First-principles data

According to DFT (r2SCAN), Zn2Te3O8 (C2/c) (on the r2SCAN+rVV10 structure) (remark: of the electrons alone, at long wavelengths) has a RI of 2.04 and a birefringence magnitude of 0.247.
According to r2SCAN+rVV10, RbInGa₂Br₈ (P3̄, trigonal) has an in-plane electron effective mass m*ab of 0.49 m₀ and an effective electron mass in the c direction of 0.48 m₀.
According to DFT (r2SCAN), Sc₈C₄N (R3̄m, rhombohedral) has a reflectance at a wavelength of 450 nm of 33 %, a reflectance at a wavelength of 550 nm of 42 %, a reflectance at a wavelength of 633 nm of 40 % and a reflectance at a wavelength of 650 nm of 39 %.
At the r2SCAN+rVV10 level, the (010) surface plane of NiVTe₂ (Pmna, orthorhombic) shows a surface formation energy of 0.2 J m⁻².
At the r2SCAN+rVV10 level, Tl₃HoEr₂Te₆ (C2/m, monoclinic) shows an electron effective mass along a of 0.37 m₀, an effective electron mass in the b direction of 0.38 m₀ and a conduction-band effective mass normal to the (001) plane of 3.8 m₀.
At the DFT (r2SCAN) level, ZrAgAl₂ (P4/mmm, tetragonal) shows a zz component of the Al electric-field-gradient tensor in its principal axis system of 2.83 ×10²¹ V/m², an EFG asymmetry (Al) of 0.06, a magnitude of CQ(Al) of 10.0 MHz and an Al NQR frequency ν_NQR (highest line) of 3.01 MHz.
According to r2SCAN+rVV10, MnTi₅Te₁₀ (P1̄, triclinic) has a formation energy of -0.8 eV/atom.
According to DFT (r2SCAN), the (100) surface plane of α-Sr₂P₂O₇ (O (out of SrO) termination above P, 2 O, O, Sr (out of SrO), 2 O, Sr, PO, PO, Sr, 2 O and SrO) has a calculated energy gap at the surface of 2.80 eV.
At the SevenNet-l3i5 (machine-learned potential) level, GeTe₅ (Cmcm, orthorhombic) (remark: doubtful: it includes the strain energy of another functional's geometry) shows a formation energy of 0.1 eV/atom.
At the r2SCAN + spin-orbit coupling level, La₃CuSiSe₇ (P6₃, hexagonal) shows an intrinsic carrier concentration ni at T = 900 K of 4.6e+15 per cm³.
At the DFT (r2SCAN) level, Mn₃FePd₁₂ (P4/mmm, tetragonal) shows a zz component of the Fe electric-field-gradient tensor in its principal axis system of -0.39 ×10²¹ V/m² and an EFG asymmetry (Fe) of 0.00.
According to DFT (r2SCAN), Y₂Ru₂Sn (Immm, orthorhombic) has a number of electrons in occupied 5p states per Sn atom of 2.8 and a barycentre of the filled part of the Sn 5p band referenced to the Fermi energy of -3.06 eV.